Simulation summary

* Pb2O3 (10-1) [P2_1/c] on top of BaSnO3 (110) [Pm-3m]: r2SCAN+rVV10 with HSE06 band edges valence-band edge of Pb2O3 above that of BaSnO3 0.677 eV, conduction-band edge of Pb2O3 above that of BaSnO3 0.0806 eV
* P-3m1 La2O2Se(01-11) on Pm-3m BaSnO3(110), fit 2: r2SCAN+rVV10 with HSE06 band edges valence-band edge of La2O2Se above that of BaSnO3 2.42 eV, conduction-band edge of La2O2Se above that of BaSnO3 3.10 eV
* P-3m1 HfS2(0001) on C2221 Y3TaO7(110): r2SCAN+rVV10 with HSE06 band edges valence-band edge of HfS2 above that of Y3TaO7 1.53 eV, conduction-band edge of HfS2 above that of Y3TaO7 -1.69 eV
* CaGe2O5 (010) [P-1] on top of SrTiO3 (100) [Pm-3m]: r2SCAN+rVV10 with HSE06 band edges valence-band edge of CaGe2O5 above that of SrTiO3 -1.00 eV, conduction-band edge of CaGe2O5 above that of SrTiO3 0.334 eV
* GeTe (110) [Fm-3m] on top of InP (110) [F-43m]: r2SCAN+rVV10 with HSE06 band edges valence-band edge of GeTe above that of InP 1.22 eV, conduction-band edge of GeTe above that of InP 0.122 eV
* R-3 Ba2BiSbO6(11-20) on Pm-3m BaSnO3(110): r2SCAN+rVV10 with HSE06 band edges valence-band edge of Ba2BiSbO6 above that of BaSnO3 1.70 eV, conduction-band edge of Ba2BiSbO6 above that of BaSnO3 1.82 eV
* Ga2Se3 (010) [Cc] on top of Ba2NF (10-14) [R-3m]: r2SCAN+rVV10 with HSE06 band edges valence-band edge of Ga2Se3 above that of Ba2NF -0.31 eV, conduction-band edge of Ga2Se3 above that of Ba2NF -0.09 eV
* SrTiN2 (001) [P4/nmm] on top of BP (100) [F-43m]: r2SCAN+rVV10 with HSE06 band edges valence-band edge of SrTiN2 above that of BP -0.87 eV, conduction-band edge of SrTiN2 above that of BP -0.90 eV
* HfZrO4 (001) [P-1] [baddeleyite (001)] on top of BaSiF6 (10-10) [R-3m]: r2SCAN+rVV10 with HSE06 band edges valence-band edge of HfZrO4 above that of BaSiF6 3.02 eV, conduction-band edge of HfZrO4 above that of BaSiF6 -1.93 eV
* P63/mmc CuAlO2(10-10) on I41/amd ScVO4(101): r2SCAN+rVV10 with HSE06 band edges valence-band edge of CuAlO2 above that of ScVO4 2.46 eV, conduction-band edge of CuAlO2 above that of ScVO4 1.83 eV
* AgInS2 (110) [I-42d] on top of AlGaAs2 (112) [P-4m2] [zincblende (110)], lattice match 2: r2SCAN+rVV10 with dielectric-dependent hybrid r2SCAN band edges (remark: not checked against measurements) valence-band edge of AgInS2 above that of AlGaAs2 -0.79 eV, conduction-band edge of AgInS2 above that of AlGaAs2 -0.89 eV
* CdS (10-10) [P6_3mc] on top of HgCdTe2 (001) [P-4m2] [zincblende (100)]: r2SCAN+rVV10 with HSE06 band edges valence-band edge of CdS above that of HgCdTe2 -0.946 eV, conduction-band edge of CdS above that of HgCdTe2 0.813 eV
* Li3Sb (100) [Fm-3m] on top of GeAsSe (001) [Pnna]: r2SCAN+rVV10 with HSE06 band edges valence-band edge of Li3Sb above that of GeAsSe 1.94 eV, conduction-band edge of Li3Sb above that of GeAsSe 0.695 eV
* PbTiO3 (110) [Pm-3m] on top of AlSb (110) [F-43m], lattice match 2: r2SCAN+rVV10 with HSE06 band edges valence-band edge of PbTiO3 above that of AlSb -1.76 eV, conduction-band edge of PbTiO3 above that of AlSb -0.604 eV
* YInO3 (11-20) [P6_3cm] on top of HfS2 (0001) [P-3m1]: r2SCAN+rVV10 with HSE06 band edges valence-band edge of YInO3 above that of HfS2 0.40 eV, conduction-band edge of YInO3 above that of HfS2 2.13 eV
* Fm-3m AgCl(100) on P-3m1 Ba3MgNb2O9(01-11): r2SCAN+rVV10 with HSE06 band edges valence-band edge of AgCl above that of Ba3MgNb2O9 1.63 eV, conduction-band edge of AgCl above that of Ba3MgNb2O9 -0.269 eV
* Sm2O2Se (01-11) [P-3m1] on top of KLaO2 (10-14) [R-3m]: r2SCAN+rVV10 with HSE06 band edges (remark: 4f levels left out) valence-band edge of Sm2O2Se above that of KLaO2 1.15 eV, conduction-band edge of Sm2O2Se above that of KLaO2 -1.00 eV
* SnS (100) [Pnma] on top of AgScSe2 (10-10) [P-3m1]: r2SCAN+rVV10 with HSE06 band edges valence-band edge of SnS above that of AgScSe2 0.339 eV, conduction-band edge of SnS above that of AgScSe2 0.218 eV
* BaO (100) [Fm-3m] on top of La4Ti3O12 (0001) [R-3], lattice match 2: r2SCAN+rVV10 with HSE06 band edges valence-band edge of BaO above that of La4Ti3O12 1.01 eV, conduction-band edge of BaO above that of La4Ti3O12 -0.260 eV
* P-3m1 BaMg2As2(0001) on P42/mnm MgF2(100): r2SCAN+rVV10 with HSE06 band edges valence-band edge of BaMg2As2 above that of MgF2 6.93 eV, conduction-band edge of BaMg2As2 above that of MgF2 -1.12 eV
* Pb2ZrTiO6 (100) [I4mm] [perovskite (110)] on top of Sr2Ta2O7 (010) [Cmcm]: r2SCAN+rVV10 with HSE06 band edges valence-band edge of Pb2ZrTiO6 above that of Sr2Ta2O7 1.75 eV
* CrN (100) [Fm-3m] on top of CuCrO2 (1-102) [R-3m]: r2SCAN+rVV10 with HSE06 band edges valence-band edge of CrN above that of CuCrO2 0.56 eV, conduction-band edge of CrN above that of CuCrO2 -1.09 eV
* Ga2AsP (100) [P-4m2] [zincblende (110)] on top of SrAu2O4 (110) [I4_1/a]: r2SCAN+rVV10 with HSE06 band edges valence-band edge of Ga2AsP above that of SrAu2O4 1.72 eV, conduction-band edge of Ga2AsP above that of SrAu2O4 0.35 eV
* Fm-3m KBr(110) on Immm CsS(011): r2SCAN+rVV10 with HSE06 band edges valence-band edge of KBr above that of CsS -2.66 eV, conduction-band edge of KBr above that of CsS 0.153 eV